Computed values

intermetallic ScAgCd2 [#225] by SevenNet-l3i5 (machine-learned potential) → ΔHf -0.22 eV per atom
Na2MgSiS4 [#121] by r2SCAN+D3(BJ)-ATM → ΔHf -1.35 eV per atom
Zr6ON [#163] by r2SCAN meta-GGA → ΔHf -1.28 eV per atom
Be2PoTe [#115] by HSE06 hybrid DFT → ΔHf -0.34 eV per atom